{"formula": "rhombohedral NbSe2H", "sg": "R3m, rhombohedral", "xc": "SOGGA", "calculated Eg [eV]": 1.2}
{"formula": "hexagonal Ce4CuOS6", "sg": "P63mc, hexagonal", "xc": "HSE", "calculated Eg [eV]": 0.3}
{"formula": "YbTe", "sg": "Fm-3m", "experimental value": "band gap 2.0 eV", "xc": "OFR2", "calculated Eg [eV]": 0.0}
{"formula": "rhombohedral Hg2Cd3S5", "sg": "R3m, rhombohedral", "xc": "r²SCAN", "calculated Eg [eV]": 0.7}
{"formula": "monoclinic Sn4Se7S", "sg": "Cm, monoclinic", "xc": "HSE", "calculated Eg [eV]": 1.2}
{"formula": "tetragonal La2MgSi2", "sg": "P4/mbm, tetragonal", "xc": "HSE", "calculated Eg [eV]": 0.0}
{"formula": "tetragonal V2RhNi", "sg": "P4/mmm, tetragonal", "xc": "HISS", "calculated Eg [eV]": 0.0}
{"formula": "tetragonal Al4P3As", "sg": "P-4m2, tetragonal", "xc": "OFR2", "calculated Eg [eV]": 1.5}
{"formula": "Sn2SiSe3S", "sg": "Cm", "case": "Cm order with 33% unlike pairs", "xc": "HSE", "calculated Eg [eV]": 1.0}
{"formula": "tetragonal Co4Ni5", "sg": "I4/mmm, tetragonal", "xc": "DFT-LDA", "calculated Eg [eV]": 0.0}
{"formula": "orthorhombic AgCu2GaS4", "sg": "Pmn21, orthorhombic", "case": "-1% axial strain in the [001] direction", "xc": "PBEsol+DMFT", "calculated Eg [eV]": 0.0}
{"formula": "VCuAl2", "sg": "P4/mmm", "xc": "r²SCAN", "calculated Eg [eV]": 0.0}